Calculated properties

## Ag2Al3Cu3 [C2/m, No. 12]
PET-OMat-S (machine-learned potential) results
unit cell volume (16 atoms): 234.5 Å³

## CoP2RhSr [I-4m2, No. 119]
r²SCAN results
unit cell volume: 174.3 Å³
number of formula units Z: 2

## AsO3Y [R3m, No. 160]
r²SCAN results
unit cell volume (hexagonal axes, 15 atoms): 260.7 Å³

## CuRu3 [Pmm2, No. 25]
GGA-PBE results
unit cell volume: 53.85 Å³
number of atoms in the cell: 4

## HgNSe3 [C2/m]
PBE+D3(BJ) results
unit cell volume: 429.0 Å³
number of atoms in the cell: 20
volume per atom: 21.45 Å³

## B2 NiMn [Pm-3m]
r²SCAN results
unit cell volume: 24.96 Å³
number of formula units Z: 1

## Ba2GeP2 [P2_1/c, No. 14]
PET-MAD-S 1.6 (machine-learned potential) results
unit cell volume: 597.1 Å³
number of formula units Z: 4

## AlN4ScY2 [I4/mmm, No. 139]
SevenNet-l3i5 (machine-learned potential) results
unit cell volume: 205.0 Å³
number of formula units Z: 2
volume per atom: 12.81 Å³

## Ba2Ca2GeS8Si [Pm, No. 6]
HSE results
unit cell volume: 355.8 Å³
number of formula units Z: 1
volume per atom: 25.42 Å³

## BiNZr2 [P6_3/mmc, No. 194]
r²SCAN results
unit cell volume: 145.7 Å³
number of atoms in the cell: 8

## CdPd5Zn2 [P4/mmm, No. 123]
GGA-PBEsol results
unit cell volume (16 atoms): 235.4 Å³

## NbO6Sr2Y [Fm-3m, No. 225]
r²SCAN results
unit cell volume: 581.2 Å³
number of atoms in the cell: 40

## AgNiF3 [Pnma]
r²SCAN+U results
unit cell volume (20 atoms): 243.0 Å³

## Ti2Cu3Al [Cmmm]
GGA-PBEsol results
unit cell volume: 163.3 Å³
number of formula units Z: 2
volume per atom: 13.61 Å³

## F2NiSe6 [C2/m, No. 12]
DFT-LDA results
unit cell volume: 348.5 Å³
number of formula units Z: 2

## ClGaO [Pmmn, No. 59]
r²SCAN+rVV10 results
unit cell volume (6 atoms): 95.16 Å³